{"compound": "SnMo4V", "space_group": "Cmmm", "method": "PET-OMat-S (machine-learned potential)", "conventional cell volume [Å³]": 193.6, "number of atoms in the cell": 12}
{"compound": "Y2AsN", "space_group": "P4/mmm", "method": "optB88-vdW", "cell volume V [Å³]": 79.96, "number of formula units Z": 1}
{"compound": "HgAg2GeTe4", "space_group": "I-4", "method": "optB88-vdW", "unit cell volume (Z = 2) [Å³]": 529.8}
{"compound": "ScC2", "space_group": "C2/m", "method": "r²SCAN", "cell volume (12 atoms) [Å³]": 133.6, "volume per atom [Å³]": 11.13}
{"compound": "Cu3KRb2Sb2", "space_group": "R-3m", "method": "r²SCAN", "unit cell volume (hexagonal axes) [Å³]": 736.1, "number of atoms in the cell": 24}
{"compound": "Tl3TaS4", "space_group": "I-43m", "method": "PET-OMat-S (machine-learned potential)", "cell volume V (16 atoms) [Å³]": 484.0}
{"compound": "Al3GaN4", "space_group": "C2/m", "method": "r²SCAN", "cell volume [Å³]": 136.3, "number of formula units Z": 2}
{"compound": "NbSSe", "space_group": "P-6m2", "method": "PBE+D3(BJ)", "unit-cell volume (6 atoms) [Å³]": 119.5}
{"compound": "SiGe3S8", "space_group": "P1", "method": "r²SCAN+D3(BJ)", "volume of the conventional unit cell [Å³]": 287.1, "number of formula units Z": 1, "volume per atom [Å³]": 23.93}
{"compound": "Sr2PdAuP2", "space_group": "P-6m2", "method": "r²SCAN", "volume of the conventional unit cell (6 atoms) [Å³]": 135.5}
{"compound": "RbCdSb", "space_group": "P4/nmm", "method": "GGA-PBEsol", "unit cell volume [Å³]": 197.7, "number of formula units Z": 2}
{"compound": "InGaAl2P2As2", "space_group": "Cm", "method": "GGA-PBEsol", "unit cell volume [Å³]": 364.0, "number of formula units Z": 2, "volume per atom [Å³]": 22.75}
{"compound": "RhNbBaAs2", "space_group": "I-4m2", "method": "r²SCAN", "conventional cell volume [Å³]": 228.3, "number of atoms in the cell": 10}
{"compound": "AgLaCaSeTe2", "space_group": "Cmcm", "method": "TM", "volume of the conventional unit cell (Z = 4) [Å³]": 683.4, "volume per atom [Å³]": 28.47}
{"compound": "C", "space_group": "Fd-3m", "method": "r²SCAN", "unit cell volume (8 atoms) [Å³]": 45.16}
{"compound": "Y2ScAsN4", "space_group": "Pmm2", "method": "GGA-PBE", "unit cell volume (8 atoms) [Å³]": 124.9, "volume per atom [Å³]": 15.61}
{"compound": "Al5Co2", "space_group": "P6_3/mmc", "method": "rVV10", "unit cell volume (Z = 4) [Å³]": 388.9}
{"compound": "HfNb2Ir9", "space_group": "P-3m1", "method": "OFR2", "unit cell volume (12 atoms) [Å³]": 178.0, "volume per atom [Å³]": 14.83}
{"compound": "AuKRb3Cl3", "space_group": "Amm2", "method": "r²SCAN+rVV10", "cell volume [Å³]": 472.3, "number of formula units Z": 2, "volume per atom [Å³]": 29.52}
{"compound": "CdScCsCl6", "space_group": "P312", "method": "r²SCAN", "unit cell volume [Å³]": 302.0, "number of formula units Z": 1}
{"compound": "CdZrMg14", "space_group": "P-6m2", "method": "r²SCAN", "cell volume (Z = 1) [Å³]": 356.2, "volume per atom [Å³]": 22.26}
{"compound": "Mg13Lu4Nd3", "space_group": "R3m", "method": "r²SCAN", "cell volume (hexagonal axes, Z = 3) [Å³]": 1534, "volume per atom [Å³]": 25.57}
{"compound": "SnTiTe4", "space_group": "P3m1", "method": "rVV10", "volume of the unit cell [Å³]": 187.1, "number of formula units Z": 1}
{"compound": "Ag2Mn3Cu", "space_group": "Pm", "method": "HSE", "unit cell volume (Z = 1) [Å³]": 98.28}